Calculated properties

Calculations on a neutral vacant Ga site (Va_Ga) in InGaAl₂N₄ (Amm2) (calculated in a cell of 32 atoms) with SCAN+rVV10 yield a calculated largest eigenvalue gap in the neighborhood of the Fermi level of 0.449 eV and a calculated highest occupied to lowest unoccupied eigenvalue gap of 0.042 eV.
With DD-RSH-CAM, we obtain for Ga₃Al₂As₄Sb (Cm) a calculated largest eigenvalue gap in the neighborhood of the Fermi level of 1.583 eV and a calculated highest occupied to lowest unoccupied eigenvalue gap of 1.583 eV.